With EAM (force field), we obtain for orthorhombic Co2NiCu2 (space group Imm2, No. 44) a conventional cell volume of 113.2 Å³ and a number of formula units Z of 2. With optB86b-vdW, we obtain for HfZnIn2 (space group P4/mmm) a conventional cell volume (4 atoms) of 78.96 Å³. With BLYP, we obtain for monoclinic V3S4 (space group C2/m, No. 12) a conventional cell volume (14 atoms) of 236.6 Å³. With r2SCAN+rVV10, we obtain for orthorhombic Ra2Ca2Bi2O (space group Imm2, No. 44) a conventional cell volume of 479.1 Å³, a number of atoms in the cell of 14 and a volume per atom of 34.22 Å³. With DFT-r2SCAN, we obtain for tetragonal Ti7N9 (space group P4/mmm, No. 123) a conventional cell volume of 160.0 Å³, a number of atoms in the cell of 16 and a volume per atom of 10.00 Å³. Calculations on Sc3GaO6 (space group R-3) with DFT-r2SCAN yield a conventional cell volume (hexagonal axes, 60 atoms) of 681.6 Å³. With rigid-ion Morse (force field), we obtain for rhombohedral BaSrTi2O6 (space group R3m, No. 160) (remark: doubtful) a conventional cell volume (hexagonal axes) of 373.8 Å³ and a number of atoms in the cell of 30. With AM05, we obtain for rhombohedral NaAlS2 (space group R3m, No. 160) a conventional cell volume (hexagonal axes) of 218.5 Å³ and a number of atoms in the cell of 12. Calculations on monoclinic GdGaO3 (space group C2/m, No. 12) with DFT-PBEsol yield a conventional cell volume of 253.1 Å³, a number of formula units Z of 4 and a volume per atom of 12.66 Å³. Calculations on cubic Rb2TlRhF6 (space group Fm-3m, No. 225) with DFT-r2SCAN yield a conventional cell volume (Z = 4) of 752.4 Å³ and a volume per atom of 18.81 Å³. With DFT-r2SCAN, we obtain for tetragonal Sr3Zn2Ga (space group P4/mmm, No. 123) a conventional cell volume of 175.7 Å³ and a number of atoms in the cell of 6. With DFT-PBEsol, we obtain for Hf4Ru3Zn (space group P4/mmm) a conventional cell volume (8 atoms) of 133.8 Å³. Calculations on cubic NiAlSi (space group F-43m, No. 216) with DFT-r2SCAN yield a conventional cell volume (12 atoms) of 164.5 Å³ and a volume per atom of 13.71 Å³. With MACE-MPA-0 (machine-learned potential), we obtain for cubic Ag3Sn (space group Pm-3m, No. 221) a conventional cell volume of 78.34 Å³ and a number of formula units Z of 1. Calculations on cubic ordered Mg0.125Zn0.875 (space group Fm-3m, No. 225) with DFT-r2SCAN yield a conventional cell volume (32 atoms) of 481.6 Å³. With r2SCAN+rVV10, we obtain for elpasolite Cs2LiLaCl6 a conventional cell volume (40 atoms) of 1197 Å³ and a volume per atom of 29.92 Å³.